Calculated properties

Crystal  Symmetry  System  Functional  Reflectivity at 589 nm [%]  Index of refraction at 589 nm  Extinction coefficient at 589 nm  Index of refraction at 193 nm  Extinction coefficient at 193 nm
Sc3As2Se  P-3m1  -  MVS  29.73  2.999  1.039  1.726  1.582
CrTa3Zr2  R-3m  -  r2SCAN  58.45  3.815  3.680  1.574  2.586
Ga5In3P7Sb  Pm  -  PBEsol  38.57  4.162  0.675  1.119  2.566
CoTa4Nb5  P4/mmm  -  r2SCAN  60.73  2.406  3.593  1.143  3.104
AgAl  Pmma  -  PBEsol  72.06  3.199  5.307  0.904  1.480
Ti2NbZr3Ge4  Amm2  +1.6% biaxial strain in the (100) plane  SCAN  49.48  3.377  2.753  1.821  2.789
Co3RuNb2Si4  P-4m2  at 15 GPa  PBEsol  54.63  4.371  3.112  1.638  2.035
Al8Ni2PtIrRu4  Fmm2  -  r2SCAN  49.97  2.609  2.799  2.275  1.596
Pb7Ir3  Im-3m  -  TM  58.03  3.921  3.627  0.852  2.309
Al2PBi  R-3m  -  r2SCAN  46.83  3.301  2.517  0.830  2.561
W2Si  P-31m  -1% biaxial strain in the (0001) plane  PBEsol  51.05  4.442  2.585  1.406  2.400